Simulation summary

Within HISS+SOC, Cu6MgAl [Fm-3m] is found to have a cell volume of 412.3 Å³ and a number of formula units Z of 4. Ba2LaSbO6 [R-3] was studied in MACE-MPA-0+D3(BJ) (machine-learned potential), where its conventional cell volume (hexagonal axes) equals 488.6 Å³ and its number of atoms in the cell equals 30. Within optPBE-vdW, Ca5P8 [C2/m] is found to have a unit cell volume of 592.2 Å³ and a number of atoms in the cell of 26. Within GGA-PBEsol, Na3PN2O6 [Imm2] is found to have a volume of the unit cell of 339.4 Å³ and a number of atoms in the cell of 24. Within GGA-PBE, CoNiSi2As2 [R3m] is found to have a unit cell volume (hexagonal axes, 18 atoms) of 268.3 Å³. SrCaTi2N4 [P4mm] was studied in r²SCAN, where its unit cell volume equals 111.8 Å³ and its number of formula units Z equals 1. Within AM05, LiGaSe2 [Pna2_1] is found to have a volume of the unit cell (Z = 4) of 376.5 Å³ and a volume per atom of 23.53 Å³. Within optB88-vdW, AgIn2AsS2 [I-4m2] is found to have a conventional cell volume (Z = 2) of 325.0 Å³ and a volume per atom of 27.08 Å³. GeSi5C6 [P3m1] was studied in r²SCAN+rVV10, where its conventional cell volume (12 atoms) equals 126.7 Å³ and its volume per atom equals 10.56 Å³. GaB2P3O12 [C2] was studied in r²SCAN, where its conventional cell volume (Z = 2) equals 418.0 Å³ and its volume per atom equals 11.61 Å³. Within GGA-PBEsol, Fe3Co6Ni2Pd4 [Cm] is found to have a cell volume V (30 atoms) of 356.3 Å³. Within MACE-MPA-0 (machine-learned potential), KInSiGeO6 [C2] is found to have a volume of the unit cell (40 atoms) of 536.8 Å³ and a volume per atom of 13.42 Å³. TiNi2Ge [P63/mmc] was studied in r²SCAN, where its cell volume (Z = 2) equals 103.3 Å³ and its volume per atom equals 12.91 Å³. ZrMo5 [Cmmm] was studied in GGA-PBEsol, where its unit-cell volume (12 atoms) equals 193.0 Å³. PbTiO3 [Amm2] was studied in rev-vdW-DF2, where its unit cell volume (10 atoms) equals 125.0 Å³. Within GGA-PBEsol, MgZnO2 [I4_1/amd] is found to have a volume of the unit cell of 152.8 Å³ and a number of atoms in the cell of 16. Within GGA-PBEsol, Cd2MgS3 [P3m1] is found to have a unit cell volume of 144.3 Å³ and a number of formula units Z of 1. AgY4Ga3 [P4/mmm] was studied in GGA-PBEsol, where its unit cell volume equals 178.4 Å³, its number of atoms in the cell equals 8 and its volume per atom equals 22.30 Å³. Hf2RuIr [Fm-3m] was studied in MACE-MPA-0 (machine-learned potential), where its volume of the unit cell (Z = 4) equals 278.2 Å³. WRuIr2O8 [Cmm2] was studied in PET-MAD-S 1.6 (machine-learned potential), where its conventional cell volume equals 259.7 Å³, its number of atoms in the cell equals 24 and its volume per atom equals 10.82 Å³. Within r²SCAN+SOC, Ti4C3Bi [R-3m] is found to have a volume of the conventional unit cell (hexagonal axes) of 313.6 Å³ and a number of atoms in the cell of 24. Within PET-MAD-S 1.6 (machine-learned potential), Be3CdSe2Te2 [R3m] is found to have a unit cell volume (hexagonal axes, 24 atoms) of 544.3 Å³. Li2H2AsCl [Pmm2] was studied in GGA-PBE, where its unit cell volume (6 atoms) equals 99.32 Å³. Within r²SCAN, PbMnZnF6 [P312] is found to have a unit cell volume of 134.4 Å³, a number of formula units Z of 1 and a volume per atom of 14.94 Å³. LuRu [Pm-3m] was studied in r²SCAN, where its unit-cell volume (Z = 1) equals 36.34 Å³. Y2In3Si2 [C2/m] was studied in r²SCAN, where its cell volume V (Z = 2) equals 312.3 Å³. Within PET-OMat-S (machine-learned potential), InAlGa2PSb3 [Cm] is found to have a unit cell volume (16 atoms) of 465.0 Å³. C9H10EuNO12 [P-1] was studied in r²SCAN+rVV10, where its unit-cell volume equals 651.4 Å³ and its number of atoms in the cell equals 66. Within SevenNet-0 (machine-learned potential), KLaF4 [P-6m2] is found to have a cell volume of 86.89 Å³ and a number of formula units Z of 1. SnPbSi [P3m1] was studied in GGA-PBE, where its unit cell volume (Z = 2) equals 195.7 Å³. NaAu3S2 [C2/m] was studied in GGA-PBE, where its volume of the conventional unit cell equals 595.5 Å³, its number of atoms in the cell equals 24 and its volume per atom equals 24.81 Å³. Pb2ScO3F [P4/nmm] was studied in WC, where its volume of the unit cell (Z = 2) equals 214.7 Å³.